Formula & Space group & Theory & Remark & Total spin moment [μB per formula unit] \\
\hline
Sn2SbVO6 & Pmm2 & PBEsol & another spin order may be lower & 0.73 \\
EuNiC2 & Amm2 & r2SCAN & - & 6.99 \\
KU2Se6 & Immm & LDA & doubtful: the k-mesh, or the interpolation on it, may be too coarse & 3.50 \\
Co2Pd2Cu & I4mm & r2SCAN & another spin order may be lower & 4.13 \\